* monoclinic ReH2Br6 [P21/c]: r2SCAN+rVV10 calculated minimum direct band gap 1.50 eV, calculated band-gap energy (incl. SOC) 1.29 eV
* SrGaF5 [C2/c]: r2SCAN meta-GGA electron DOS effective mass 0.58 m0, effective conduction band density of states (300 K) 1.1e+19 per cm³, energy offset of the second conduction band from the first 2.73 eV, effective hole mass 16 m0, valence-band density-of-states effective mass 15 m0, effective density of states in the valence band at 300 K 1.4e+21 per cm³
* Zr2Co2Sn [Cmmm]: r2SCAN meta-GGA average atomic basin volume of zirconium from Bader analysis 14.9 Å^3, average atomic basin volume of cobalt from Bader analysis 15.9 Å^3, average atomic basin volume of tin from Bader analysis 26.8 Å^3
* tetragonal PdCr4V5 [P4/mmm]: r2SCAN meta-GGA (remark: metallic, and in good metals electrons carry most of the heat) ratio of bulk modulus to shear modulus 2.56, longitudinal sound velocity vL 5.36 km s⁻¹, transverse acoustic velocity 2.72 km s⁻¹, average acoustic velocity 3.04 km s⁻¹, ΘD 384 K, minimum lattice thermal conductivity 1.1 W/mK